tetradymite-type Sb₂SeTe₂, N on the Se site (N_Se); r2SCAN+rVV10 with HSE06 band edges; E(0/−) - E_VBM: 0.00 eV; E_CBM - E(0/−): 0.34 eV
Ba4Zr3O10 [I4/mmm], La on Ba's site, site 4e at 0 0 0.3; HSE06 (remark: further charges may be stable); E(+/0) - E_VBM: 4.69 eV; E_CBM - E(+/0): 0.00 eV
CaF2 [Fm-3m], La on Ca's site next to Y on Ca's site; r2SCAN (remark: the host may rearrange around La_Ca–Y_Ca(-1); the host may rearrange around La_Ca–Y_Ca(-2); at or just beyond a band edge in HSE06); E(−/2−) - E_VBM: 8.35 eV
Ag₂GeMgS₄ [No. 82], Mg-on-Ge antisite defect (Mg_Ge); HSE06; E(+/0) - E_VBM: 0.23 eV; E_CBM - E(+/0): 2.20 eV; E(0/−) - E_VBM: 0.63 eV; E_CBM - E(0/−): 1.79 eV; E(−/2−) - E_VBM: 1.07 eV; E_CBM - E(−/2−): 1.36 eV
burpalite (CaF₂Na₂O₇Si₂Zr), Li on the Ca site (Li_Ca); DD-RSH-CAM (remark: further charges may be stable); E(0/−) - E_VBM: 3.22 eV; E_CBM - E(0/−): 6.26 eV
Sr2Sn [Pnma], Li on Sr's site, site 4c at 0.15 0.25 0.57; r2SCAN with HSE06 band edges; E(0/−) - E_VBM: 0.01 eV; E_CBM - E(0/−): 0.58 eV
As₄CdGeIn₂ [No. 121], Li on the Cd site (Li_Cd); DD-RSH-CAM; E(0/−) - E_VBM: 0.02 eV; E_CBM - E(0/−): 0.52 eV
cubic strontium titanium oxide [No. 221], Ni on the Ti site (Ni_Ti); HSE06 (remark: further charges may be stable; The perfect crystal gains by a distortion that a defect or a carrier set off in another calculation, so it is probably unstable at 0 K, and these numbers are for the undistorted form); E(0/−) - E_VBM: 0.88 eV; E_CBM - E(0/−): 2.46 eV; E(−/2−) - E_VBM: 0.89 eV; E_CBM - E(−/2−): 2.44 eV